DFT results

Compound & Symmetry & Theory & Extinction coefficient k of the film at 365 nm & Re(ñ) of the film at 365 nm \\
\hline
HfCuSiAs & P4/nmm, tetragonal & r2SCAN, with independent particles & 2.23 & 3.29 \\
Zr2CN & R-3m, rhombohedral & r2SCAN, with independent particles & 1.30 & 2.78 \\
LaMg5Ga2 & Immm, orthorhombic & r2SCAN, with independent particles & 3.07 & 1.64 \\